## Rh6 Ti1 Zr5 (C2/m)
r²SCAN results
real part of the relative permittivity at 633 nm: 4.4
imaginary dielectric function ε<sub>2</sub>(633 nm): 25

## Au1 Ca1 Sr1 (I4mm)
r²SCAN results
real part of the relative permittivity at 633 nm: -12
imaginary dielectric function ε<sub>2</sub>(633 nm): 8.0

## O2 Ti5 (C2/c)
r²SCAN results
real part of the relative permittivity at 633 nm: 5.1
imaginary dielectric function ε<sub>2</sub>(633 nm): 23

## Ir1 Rh2 (Immm)
r²SCAN results
real part of the relative permittivity at 633 nm: -36
imaginary dielectric function ε<sub>2</sub>(633 nm): 39

## La2 Pt1 Rh4 Sn3 (P-4m2)
r²SCAN results
real part of the relative permittivity at 633 nm: -3.2
imaginary dielectric function ε<sub>2</sub>(633 nm): 17

## Pt3 Sr1 Zn2 (P6/mmm)
r²SCAN results
real part of the relative permittivity at 633 nm: -1.1
imaginary dielectric function ε<sub>2</sub>(633 nm): 20

## Hf2 Ni2 Ti1 (Immm)
r²SCAN results
real part of the relative permittivity at 633 nm: -6.0
imaginary dielectric function ε<sub>2</sub>(633 nm): 23

## Ga1 Ni2 Ta1 (Fm-3m)
r²SCAN results
real part of the relative permittivity at 633 nm: 13
imaginary dielectric function ε<sub>2</sub>(633 nm): 11